[PBE+D3(BJ)] trigonal ZrSnS₃Se (P3m1): unit cell volume (6 atoms) = 136.4 Å³
[GAM] hexagonal KZnAs (P6₃/mmc): unit cell volume (6 atoms) = 172.5 Å³
[r2SCAN] tetragonal Cu₂InGa₃ (P4̄m2): unit cell volume (6 atoms) = 102.8 Å³
[MEAM (force field)] Ni5Cu (P4/mmm): unit cell volume (Z = 1) = 66.34 Å³
[LDA] cubic CdGa₂Se₄ (Fd3̄m): unit cell volume = 1290 Å³, number of atoms in the cell = 56
[vdW-DF-cx] tetragonal La₂ZnO₂ (I4/mmm): unit cell volume (Z = 2) = 212.8 Å³
[optB88-vdW] TaW3S8 (P-6m2): unit cell volume = 225.1 Å³, number of formula units Z = 1
[HSE06] rhombohedral GdCuO₃ (R3̄c): unit cell volume (hexagonal axes) = 324.9 Å³, number of atoms in the cell = 30
[r2SCAN] Sr2Ca2Dy2NiAl2O11 (C2/m): unit cell volume = 482.0 Å³, number of atoms in the cell = 40
[PBEsol] tetragonal In₂AlPSb₂ (I4̄m2): unit cell volume (Z = 2) = 355.0 Å³
[PBEsol] rhombohedral Pd₂Ni₃Sn₂ (R3̄m): unit cell volume (hexagonal axes, Z = 3) = 301.5 Å³
[r2SCAN] monoclinic Cs₂In₂O₃ (P2₁/c): unit cell volume (28 atoms) = 619.6 Å³, volume per atom = 22.13 Å³
[r2SCAN] rhombohedral HgCd₃S₄ (R3m): unit cell volume (hexagonal axes) = 613.1 Å³, number of formula units Z = 3
[PBEsol] D024 TiPt₃ (P6₃/mmc): unit cell volume = 237.0 Å³, number of atoms in the cell = 16
[r2SCAN] monoclinic Sr₂CaUN₄ (P2/m): unit cell volume (8 atoms) = 130.2 Å³
[r2SCANh] triclinic Ag₇Cd₄CrSi₄S₁₆ (P1): unit cell volume (32 atoms) = 707.8 Å³